Compound & Space group & Case & Theory & Result \\
\hline
Ba$_{3}$Ti$_{2}$MoO$_{9}$ (barium titanium molybdenum oxide) & P$\bar{3}$m1, trigonal & neutral vacancy on the barium sublattice (site 1 of 2), simulation box of 30 atoms & PBEsol+DMFT & maximum long-time d-shell magnetic moment in the paramagnetic phase 0.414 Bohr magnetons; max. instantaneous d moment 1.623 Bohr magnetons \\
iron distannide & I4/mcm, tetragonal & - & PBEsol+DMFT & maximum long-time d-shell magnetic moment in the paramagnetic phase 1.172 Bohr magnetons; max. instantaneous d moment 2.002 Bohr magnetons; quasiparticle mass enhancement 3.110 \\